Computed values

| compound | symmetry | functional | reflectance (450 nm) [%] | reflectance (550 nm) [%] | reflectance (633 nm) [%] | reflectance (650 nm) [%] |
|---|---|---|---|---|---|---|
| tetragonal ordered Y$_3$In$_{0.5}$Al$_{0.5}$ | P4/mmm | r2SCAN meta-GGA | 43 | 53 | 64 | 65 |